melt-quenched amorphous Al-Hf-Y-Zr-O (cation ratio Al:Hf:Y:Zr = 29:28:22:21)
functional: r2SCAN+rVV10
remark: a learned potential made the glass
material density: 6.17 g/cm3

cubic cesium silver indium chloride
functional: r2SCAN+rVV10
shear modulus μ: 14.2 GPa
Young's modulus: 37.5 GPa
Poisson's coefficient ν: 0.32
D_calc: 4.11 g/cm3
modulus of hydrostatic compression: 34.2 GPa
A^U: 0.10

BSe3Sn (P1), at 300 kelvin
functional: r2SCAN+rVV10
v_median of heat carriers along the axis of largest κ: 1.5 km/s
κ-weighted median phonon lifetime for transport along the most conductive direction: 19 ps

C13H9Cl2N5 (P-1)
functional: r2SCAN+rVV10
nearest-neighbour bond length d(H–N): 1.01 Å
nearest-neighbour bond length d(C–H): 1.08 Å
distance between nearest nitrogen atoms: 1.28 Å
nearest-neighbour bond length d(C–N): 1.33 Å
distance between nearest carbon atoms: 1.39 Å
nearest-neighbour bond length d(C–Cl): 1.73 Å

O6RhTeY (P-31c), at 600 kelvin
functional: DFT-r2SCAN
frequency at which the normalised accumulated lattice thermal conductivity reaches 50%: 75 1/cm
frequency at which the normalised accumulated lattice thermal conductivity reaches 90%: 190 1/cm

sodium yttrium oxide (NaYO2) (C2/c)
functional: DFT-r2SCAN
incompressibility: 101 GPa

zinc chromium oxide Zn3Cr3O8 (R-3m)
functional: DFT-r2SCAN
average spin moment per Cr atom including induced moments: 2.66 Bohr magnetons

K2Pd(CO3)2 (C2/m)
functional: DFT-HSE06
calculated minimum direct energy gap: 2.77 eV
calculated band-gap energy (incl. SOC): 2.74 eV

Ca-Pt-Cd compound Ca2Pt2Cd (Immm), (011) surface plane, outermost layer half a plane of Cd, subsurface Pt
functional: DFT-r2SCAN
surface energy per unit area: 0.99 J/m²

ordered GaAs0.4Sb0.6 (R3m), ε_biax = +1.5% in the (0001) plane
functional: CHGNet 0.3.0 (machine-learned potential)
elastic strain energy: 1.699 meV per atom
mean in-plane stress (negative in compression): 0.655 GPa

strontium magnesium germanide SrMgGe (Pnma)
functional: HSE06 + spin-orbit coupling
thermopower S (undoped, T = 300 K): -237 μV/K
thermopower S (undoped, T = 600 K): -130 μV/K
thermopower S (undoped, T = 900 K): -79 μV/K

AlCaO6SrV (F-43m)
functional: G0W0 with spin-orbit coupling
calculated band gap E_g: 2.71 eV

Fe-Co-Al compound FeCoAl2 (P4/mmm)
functional: DFT-r2SCAN
product of resistivity and electron mean free path along the least favourable axis: 28.7 ×10⁻¹⁶ Ω m²

niobium copper indium carbide Nb4CuInC2 (P-6m2)
functional: DFT-r2SCAN
stiffness coefficient c11: 320 GPa
stiffness coefficient c12: 119 GPa
stiffness coefficient c13: 122 GPa
stiffness coefficient c33: 280 GPa
stiffness coefficient c44: 101 GPa

copper zinc manganese oxide Cu3ZnMn4O12 (Im-3)
functional: DFT-r2SCAN
T_C: 224 K
mean-field ordering temperature: 319 K
Weiss temperature: -259 K
energy span of the magnon dispersion: 277 meV

Hf3TeS5 (P31m)
functional: mTASK
reciprocal of the direction-averaged inverse hole effective mass: 0.459 m_0